Simulation summary

cubic Mo6SiZn [Pm-3] / DFT-r2SCAN / energy above hull: 3 meV/atom / cohesive energy: 5.16 eV/atom / states at Fermi level: 0.40 per eV per atom / unenhanced Sommerfeld coefficient: 7.60 mJ/(mol K²) / density: 9.42 g/cm³
orthorhombic AuPd3 [Cmmm] / PBEsol+DMFT / electronic heat capacity coefficient γ: 17.704 mJ/(mol K²)
triclinic AgFeO4 [P-1] / r²SCAN+U / isochoric heat capacity (50 K): 21.0 J/(mol K) / isochoric heat capacity (100 K): 52.2 J/(mol K) / isochoric heat capacity (200 K): 95.4 J/(mol K) / isochoric heat capacity (298 K): 117.0 J/(mol K) / isochoric heat capacity (600 K): 139.2 J/(mol K) / isochoric heat capacity (1000 K): 145.8 J/(mol K)
orthorhombic BaCaPd [Pmma] / r²SCAN+rVV10 / energy above hull: 58 meV/atom / cohesive energy: 3.38 eV/atom / states at Fermi level: 0.29 per eV per atom / unenhanced Sommerfeld coefficient: 2.07 mJ/(mol K²) / density: 4.60 g/cm³
cubic Co7Fe [Fm-3m] / PBEsol, quasi-harmonic to first order, at constant pressure, with the electrons' part, if any / heat capacity at constant pressure at 300 K by PBEsol: 192.8 J/(mol K)
KLi4NbO5 [P-1] / DFT-r2SCAN / isochoric heat capacity (50 K): 24 J/(mol K) / isochoric heat capacity (100 K): 69 J/(mol K) / isochoric heat capacity (200 K): 153 J/(mol K) / isochoric heat capacity (298 K): 202 J/(mol K) / isochoric heat capacity (600 K): 252 J/(mol K) / isochoric heat capacity (1000 K): 266 J/(mol K)
orthorhombic Al2B2Co3 [Cmmm] / r²SCAN, quasi-harmonic to first order, at constant pressure, with the electrons' part, if any / heat capacity at constant pressure at 300 K by r2SCAN: 141.4 J/(mol K)
tetragonal Pd9Sc2Y [P4/mmm] / DFT-r2SCAN / energy above hull: 4 meV/atom / cohesive energy: 4.96 eV/atom / states at Fermi level: 0.52 per eV per atom / unenhanced Sommerfeld coefficient: 14.9 mJ/(mol K²) / density: 9.72 g/cm³
rhombohedral Ce3K4S8Zr [R-3m] / r²SCAN+rVV10 / energy above hull: 37 meV/atom / cohesive energy: 4.97 eV/atom / states at Fermi level: 0.20 per eV per atom / unenhanced Sommerfeld coefficient: 7.5 mJ/(mol K²) / density: 3.61 g/cm³
cubic B20InNi21 [Pm-3m] / DFT-r2SCAN / vibrational entropy (50 K): 46 J/(mol K) / vibrational entropy (100 K): 202 J/(mol K) / vibrational entropy (200 K): 529 J/(mol K) / vibrational entropy (298 K): 811 J/(mol K) / vibrational entropy (600 K): 1424 J/(mol K) / vibrational entropy (1000 K): 1928 J/(mol K)
RbMnSn2Br8 [P-1] / r²SCAN+U+rVV10 / energy above hull: 124 meV/atom / states at Fermi level: 0.16 per eV per atom / unenhanced Sommerfeld coefficient: 4.6 mJ/(mol K²) / density: 4.31 g/cm³ / formation energy with spin-orbit coupling: -1.021 eV/atom
tetragonal In7Ir5 [I4mm] / DFT-r2SCAN / energy above hull: 51 meV/atom / cohesive energy: 4.56 eV/atom / states at Fermi level: 0.64 per eV per atom / unenhanced Sommerfeld coefficient: 18.1 mJ/(mol K²) / density: 12.22 g/cm³ / formation energy with spin-orbit coupling: -0.189 eV/atom